Calculated properties

PSr₂Zn [Amm2] by r²SCAN+rVV10 → E_form -0.78 eV per atom
HfRh₄Sc₂Zn [R3̄m] by r2SCAN → R at λ = 450 nm 36 %, R at λ = 550 nm 41 %, R at λ = 633 nm 51 %, R at λ = 650 nm 53 %